Simulation summary

Calculations on CsKLi2Se2 (P4mm) with r2SCAN+rVV10 yield a mh* (ab plane) of 0.98 m₀ and a hole eff. mass (c direction) of 4.9 m₀.
Calculations on C12H15N3S (P-1) with HSE06 yield a computed minimum vertical gap between the valence and conduction bands of 3.87 eV and a computed band-gap energy (incl. SOC) of 3.83 eV.
Calculations on MoCu₂RbBr₈ (P-1) with r2SCAN+U+rVV10 yield a mean Rb Bader volume of 30.3 Å³, a mean Cu Bader volume of 12.6 Å³, a mean Mo Bader volume of 15.2 Å³ and a mean Br Bader volume of 35.0 Å³.
With r2SCAN0, we obtain for calcite-type cobalt(II) carbonate an enthalpy of formation of -1.73 eV per atom. When it is measured, the formation enthalpy is -745.82 kJ/mol (298 K, oxide melt solution calorimetry).
With r2SCAN+U, we obtain for Cd₂EuSb₂ (P-3m1) a mean combined spin moment of each Eu atom and the polarization it induces of 6.98 μ_B.
With r2SCAN+rVV10, we obtain for CdGaCl4 (P-1) a layer thickness z_max − z_min from atomic coordinates of 5.95 Å, a basal spacing of the crystal of 8.99 Å and a shortest distance between atoms in adjacent layers of 3.69 Å.
With r2SCAN+rVV10, we obtain for FrRb4Br5 (Immm) a hull distance of 22 meV/atom, a theoretical density of 3.80 g/cc and a formation energy E_f calculated with spin–orbit coupling (SOC) of -1.962 eV per atom.
With HSE06 + SOC, we obtain for In₄CdP₄Se (R3m) an intrinsic electrical conductivity divided by the relaxation time at 900 K of 0.0021 ×10¹⁸ per Ω m s.
Calculations on Au₅Mg₃ (P4/mmm) with r2SCAN yield a bulk modulus of 104 GPa.
Calculations on VSe₂O₆ (P4cc) with r2SCAN+U yield a bulk modulus of 39 GPa.
With r2SCAN+rVV10, we obtain for a tetragonal MoSi₂ (101)/tetragonal SrAu₂O₄ (112) stack a d_min (film–substrate) of 1.66 Å and a dipole potential step across the interface of -0.14 eV.
With DD-RSH-CAM, we obtain for a W atom occupying a Nb lattice site in NbCuS₃ (Pnma) (remark: further charges may be stable) a (+/0) CTL above the VBM of 0.52 eV and a (+/0) CTL below the CBM of 0.51 eV.